[r2SCAN+rVV10] tantalum titanium oxide glass (Ta0.63Ti0.37O2.315) (remark: a learned potential made the glass; this method failed its lab check; its conductivities tend to be low): thermal conductivity (Allen-Feldman, 300 K) = 0.748 W/m·K, heat diffusivity at 300 K = 0.323 mm²/s
[r2SCAN+rVV10] Hf-Si-O glass (cation ratio Hf:Si = 75:25) (remark: a learned potential made the glass; this method failed its lab check; its conductivities tend to be low): thermal conductivity (Allen-Feldman, 300 K) = 0.701 W/m·K, heat diffusivity at 300 K = 0.300 mm²/s
[r2SCAN+rVV10] tantalum titanium silicon tellurium oxide glass (Ta0.31Ti0.31Si0.17Te0.21O2.155) (remark: a learned potential made the glass; this method failed its lab check; its conductivities tend to be low): thermal conductivity (Allen-Feldman, 300 K) = 0.664 W/m·K, heat diffusivity at 300 K = 0.311 mm²/s
[r2SCAN+rVV10] hafnium tantalum aluminum zirconium oxide glass (Hf0.71Ta0.12Al0.1Zr0.07O2.01) (remark: a learned potential made the glass; this method failed its lab check; its conductivities tend to be low): thermal conductivity (Allen-Feldman, 300 K) = 0.826 W/m·K, heat diffusivity at 300 K = 0.328 mm²/s